| Compound | Symmetry | System | Theory | HSE06+SOC band gap of the bands used (negative for band overlap) [eV] |
|---|---|---|---|---|
| AgCuB2Se4 | I-4 | temperature: 900, bands: hse06, doping: 19 | r2SCAN's bands fitted to HSE06's (with spin-orbit coupling) | 2.58 |